First-principles data

1. Gd$_{3}$CuO$_{6}$ (#2): r2SCAN+U, quasi-harmonic to first order, at constant pressure, with the electrons' part, if any constant-pressure heat capacity C$_{p}$ at 300 K calculated with r2SCAN+U 204 J/(mol K)
2. CaV$_{2}$(AsO$_{4}$)$_{2}$F$_{2}$ (#5): r2SCAN+U, quasi-harmonic to first order, at constant pressure, with the electrons' part, if any constant-pressure heat capacity C$_{p}$ at 300 K calculated with r2SCAN+U 278 J/(mol K)
3. Pt$_{2}$TiO$_{6}$ (#62): r2SCAN+U, quasi-harmonic to first order, at constant pressure, with the electrons' part, if any constant-pressure heat capacity C$_{p}$ at 300 K calculated with r2SCAN+U 161.1 J/(mol K)
4. PtTiO4 (Cmmm): r2SCAN+U, quasi-harmonic to first order, at constant pressure, with the electrons' part, if any constant-pressure heat capacity C$_{p}$ at 300 K calculated with r2SCAN+U 109.2 J/(mol K)
5. fingerite (Cu$_{11}$V$_{6}$O$_{26}$): r2SCAN+U, quasi-harmonic to first order, at constant pressure, with the electrons' part, if any constant-pressure heat capacity C$_{p}$ at 300 K calculated with r2SCAN+U 813 J/(mol K)
6. CrGeO4 (I41md): r2SCAN+U, quasi-harmonic to first order, at constant pressure, with the electrons' part, if any constant-pressure heat capacity C$_{p}$ at 300 K calculated with r2SCAN+U 106.2 J/(mol K)
7. Ac$_{2}$Cu$_{2}$O$_{5}$ (#55): r2SCAN+U, quasi-harmonic to first order, at constant pressure, with the electrons' part, if any constant-pressure heat capacity C$_{p}$ at 300 K calculated with r2SCAN+U 196.2 J/(mol K)
8. MgMnF$_{4}$ (#65): r2SCAN+U, quasi-harmonic to first order, at constant pressure, with the electrons' part, if any constant-pressure heat capacity C$_{p}$ at 300 K calculated with r2SCAN+U 127.8 J/(mol K)
9. CuRhO$_{2}$ (#194): r2SCAN+U, quasi-harmonic to first order, at constant pressure, with the electrons' part, if any constant-pressure heat capacity C$_{p}$ at 300 K calculated with r2SCAN+U 75.2 J/(mol K)
10. double perovskite Ba2MnWO6 (Fm-3m): r2SCAN+U, quasi-harmonic to first order, at constant pressure, with the electrons' part, if any constant-pressure heat capacity C$_{p}$ at 300 K calculated with r2SCAN+U 208 J/(mol K)
11. Mo2O3 (R-3c): r2SCAN+U, quasi-harmonic to first order, at constant pressure, with the electrons' part, if any constant-pressure heat capacity C$_{p}$ at 300 K calculated with r2SCAN+U 96.0 J/(mol K)
12. BaSrTh$_{2}$V$_{4}$O$_{12}$ (#6): r2SCAN+U, quasi-harmonic to first order, at constant pressure, with the electrons' part, if any constant-pressure heat capacity C$_{p}$ at 300 K calculated with r2SCAN+U 404 J/(mol K)
13. Ca$_{2}$MnF$_{6}$ (#164): r2SCAN+U, quasi-harmonic to first order, at constant pressure, with the electrons' part, if any constant-pressure heat capacity C$_{p}$ at 300 K calculated with r2SCAN+U 207.0 J/(mol K)
14. TiTa$_{2}$O$_{6}$ (#136): r2SCAN+U, quasi-harmonic to first order, at constant pressure, with the electrons' part, if any constant-pressure heat capacity C$_{p}$ at 300 K calculated with r2SCAN+U 173.7 J/(mol K)
15. rubidium manganese bromide (RbMnBr3) (#185): r2SCAN+U+rVV10, quasi-harmonic to first order, at constant pressure, with the electrons' part, if any constant-pressure heat capacity C$_{p}$ at 300 K calculated with r2SCAN+U 127.5 J/(mol K)
16. KMnBr3 (Pnma): r2SCAN+U+rVV10, quasi-harmonic to first order, at constant pressure, with the electrons' part, if any constant-pressure heat capacity C$_{p}$ at 300 K calculated with r2SCAN+U 126.0 J/(mol K)